1. quartz-type GeO2, nearest-neighbor F_O–Y_Ge pair: r²SCAN lowest energy found at a separation of 3.39 Å relative to the nearest-neighbor pair (charge state 0) 1.12 eV, lowest energy found at a separation of 3.42 Å relative to the nearest-neighbor pair (charge state 0) 1.43 eV, lowest energy found at a separation of 3.63 Å relative to the nearest-neighbor pair (charge state 0) 1.25 eV, lowest energy found at a separation of 4.08 Å relative to the nearest-neighbor pair (charge state 0) 1.24 eV
2. Mg2In3Sn3 (Pmmm): r²SCAN spectral extent of optical hyperbolicity 0.00 eV, average imaginary part of the interband relative permittivity (800–2500 nm) 72
3. La3Al2Si3 (Cmcm): r²SCAN V_zz(Al) -1.12 ×10²¹ V/m², electric field gradient asymmetry η at the aluminum nucleus 0.04, absolute value of the nuclear quadrupole coupling constant of aluminum 3.96 MHz, max. NQR freq. (Al) 1.19 MHz
4. KNiAsCl6 (P312): r2SCAN+U+rVV10 shifted to the HSE06 gap lowest photon energy with direct absorption coefficient α_dir ≥ 1 μm⁻¹ 4.63 eV, calculated onset energy in excess of the band gap E_g 0.87 eV, lowest photon energy with direct absorption coefficient α_dir ≥ 10 μm⁻¹ 4.70 eV, 589 nm absorption coefficient due to k-conserving transitions 0.00 per μm, ideal solar cell efficiency η (thickness L = 0.5 μm, direct absorption) 0.1 %
5. V4AuGaC2 (P-6m2): r²SCAN Drude plasma frequency 3.3 eV, RMS Fermi speed 0.34 ×10⁶ m/s, density of states at the Fermi level for both spins 0.45 per eV per atom, EPC constant λ 0.26, transport EPC parameter 0.27, phonon energy at which the cumulative transport electron-phonon coupling reaches half its total 31 meV
6. RbCr3S5 (C2/m): r2SCAN shifted to the HSE06 gap n(589 nm) at 7° from the a axis 2.94, refractive index at 589 nm approximately along c* 3.03, refractive index n along [010] at λ = 589 nm 3.17
7. Sr2Ag3ZnGa4 (P-4m2): r²SCAN L* value 86, a* (CIELAB colour) -1, CIE b* 5, CIELAB chroma 5
8. YAcWO6 (P312): r2SCAN shifted to the HSE06 gap refractive index at 589 nm (E ⊥ c) 2.09, refractive index along the c axis at 589 nm 2.03